Simulation summary

At the HSE06@PBE level, cristobalite-type BPO4 (I-4) shows a calculated E<sub>g</sub>^dir of 9.791 eV.
According to LDA (VWN), T2-MgAl<sub>2</sub>C<sub>2</sub> (+1.6% biaxial strain in the (11-20) plane) has a conduction-band effective mass of 0.36 mₑ.
According to the learned potential PET-MAD, at its own relaxed structure and not DFT's, Cs<sub>3</sub>BN<sub>2</sub> (P2/c) has an equilibrium volume predicted by a machine-learned interatomic potential of 25.13 Å3/atom, a formation energy from a machine learning potential at its own optimized geometries of -0.508 eV/atom and an energy relative to competing phases from a machine-learning potential at its own optimized geometries of 29 meV/atom.
According to PBEsol, TaRuNiAl (P4mm) has a unit cell dimension a of 2.992 Å, a lattice parameter c of 6.148 Å, a ρ<sub>calc</sub> of 11.10 g/cc and an average nearest-neighbor distance of 2.575 Å.
According to r2SCAN, NaBeSb (P-6m2) has a formation energy of -0.27 eV/atom.
According to r2SCAN+rVV10, YSe<sub>2</sub>S (Cmcm) has an energy above the lowest-energy combination of other phases of -7 meV/atom and a DOS(E<sub>F</sub>) of 0.15 per eV per atom.
According to PBEsol, Mg2Sb (Fm-3m) has a density of states within about 0.2 eV of the Fermi energy of 0.664 states/eV per atom, a Fermi-surface average of v<sub>F</sub> of 7.713 10⁵ m/s, a direction-averaged Drude plasma frequency of 6.438 eV and an orientationally averaged ρλ figure of merit of 9.388 10⁻¹⁶ Ω m².
At the G₀W₀@HSE06 level, Na<sub>3</sub>Cu<sub>2</sub>FeO<sub>6</sub> (C2/m) shows a minimum spin-conserving direct band gap (HSE06+G0W0) of 3.03 eV, a QP energy gap E<sub>g</sub> from HSE06-based G0W0 of 2.55 eV and a VBM spin splitting (G0W0, HSE06 starting point) of 0.43 eV.
According to PBEsol+DMFT at 600 K with U = 7.3 eV, J = 0.96 eV and a fixed double counting, paramagnetic, NiAs-type vanadium phosphide (u: 7.3, j: 0.96, double counting: fixed, kelvin: 600) has a DMFT bandgap E<sub>g</sub> in the PM phase of 0.0 eV, a DMFT mass renormalization of 2.6, a Sommerfeld constant per formula unit calculated within DMFT of 9.5 mJ/(mol K²), a largest long-time local moment (z component, paramagnetic DMFT) of 1.0 Bohr magnetons and a maximum DMFT instantaneous local moment √⟨m_z²⟩ of 2.26 Bohr magnetons.
According to r2SCAN+rVV10, Na<sub>2</sub>Be<sub>3</sub>Al<sub>2</sub>F<sub>14</sub> (P1) has a lowest optical phonon frequency at Γ of 41 cm^-1 and a highest optical phonon frequency for q → 0 including the nonanalytic term of 1009 cm^-1.
According to SevenNet-0+D3(BJ) (machine-learned potential), a sheet of WMoS4 (Pmma) (3 layers) has an energy of cleavage of 0.54 J m-2.
At the r2SCAN level, molybdenum phosphide (MoP) (P-6m2) shows a phonon-limited in-plane resistivity ρ<sub>ab</sub> at room temperature of 12.53 micro-ohm cm, a phonon-induced electrical resistivity in the c direction at room temperature of 9.096 micro-ohm cm, an electron-phonon coupling constant λ of 0.278 and an electronic MFP λ<sub>e</sub> (T = 300 K) of 10.64 nm.
According to r2SCAN, Ba<sub>2</sub>ThPoO<sub>6</sub> (R-3) has a total magnetic moment per atom of 0.00 μ_B/atom.
At the r2SCAN, quasi-harmonic to first order level, lanthanum tantalate (LaTaO<sub>4</sub>) (C2/c) shows an average linear CTE at room temperature (r2SCAN) of 9.8 10⁻⁶/K, an average linear thermal expansion coefficient from 300 to 1000 K calculated with r2SCAN of 10.8 10⁻⁶/K, a Grüneisen γ (300 K, r²SCAN) of 1.64 and a (∂P/∂T)_V at room temperature (r2SCAN) of 3.80 MPa/K. In the lab, LaTaO4 (layered perovskite) shows a linear thermal expansion coefficient of 5.33 10⁻⁶/K (dilatometry).
According to HSE06, CsRbZrF6 (P63mc) has a calculated band-gap energy of 9.29 eV.
According to r2SCAN, LiAuO<sub>2</sub> (I4<sub>1</sub>22) has a ρ<sub>calc</sub> of 8.34 g/cc, an energy above the lowest-energy combination of other phases of 16 meV/atom and a cohesive energy of 3.68 eV/atom.
According to PBEsol, ordered Hf<sub>0.8</sub>Zr<sub>0.2</sub>C (R-3m) has a density of states within about 0.2 eV of the Fermi energy of 0.145 states/eV per atom.
According to r2SCAN, LiSmHoAl (F-43m) (remark: 4f moments left out) has a total magnetic moment per atom of 0.00 μ_B/atom.
At the r2SCAN level, RbReO4 (R3m) shows a total magnetic moment per atom of 0.00 μ_B/atom.
According to HSE06, KPt<sub>2</sub>IrS<sub>6</sub> (C2/m) has a calculated minimum direct energy gap of 2.34 eV.
At the SevenNet-l3i5 (machine-learned potential) level, CrNiTe2 (Imm2) shows a volume per atom of 20.2 Å3/atom.
At the HSE06@PBE level, the (100) surface of theta-Al2O3 (C2/m) (11.6 Å film) shows a valence band maximum below the vacuum level of 8.25 eV.
According to r2SCAN+rVV10, Li3Ag9Au4Te8 (C2) has a bulk modulus B of 45 GPa.
According to r2SCAN+rVV10, La3Au3As4 (I-43d) has a ρ<sub>calc</sub> of 9.27 g/cc, an energy above the lowest-energy combination of other phases of 53 meV/atom and a cohesive energy of 4.70 eV/atom.